First-principles data

BiPtSr (space group Pnma); r2SCAN+rVV10; nearest neighbours (Pt–Bi): 2.80 Å; nearest neighbours (Sr–Pt): 3.24 Å
GaAuV (space group P2<sub>1</sub>/m); DFT (r2SCAN); nearest neighbours (V–Ga): 2.53 Å; nearest neighbours (Au–Ga): 2.63 Å
PmSO<sub>4</sub>F (space group Pnma); DFT (r2SCAN); nearest neighbours (S–O): 1.45 Å; nearest neighbours (Pm–F): 2.27 Å
AlCa<sub>11</sub>Sb<sub>9</sub> (space group Iba2); r2SCAN+rVV10; nearest neighbours (Al–Sb): 2.73 Å; nearest neighbours (Sb–Sb): 2.85 Å; nearest neighbours (Ca–Sb): 3.03 Å
delafossite CrCuO<sub>2</sub>; r2SCAN+U; nearest neighbours (Cu–O): 1.84 Å; nearest neighbours (Cr–O): 1.99 Å
PdPb<sub>2</sub>CsBr<sub>8</sub> (space group P-1); r2SCAN+rVV10; nearest neighbours (Pd–Br): 2.47 Å; nearest neighbours (Pb–Br): 2.94 Å; nearest neighbours (Cs–Br): 3.60 Å
cubic perovskite PbRbF<sub>3</sub> (space group Pm-3m); DFT (r2SCAN); nearest neighbours (Pb–F): 2.40 Å; nearest neighbours (Rb–F): 3.39 Å
TiGe (space group Cmcm); DFT (r2SCAN); nearest neighbours (Ti–Ge): 2.56 Å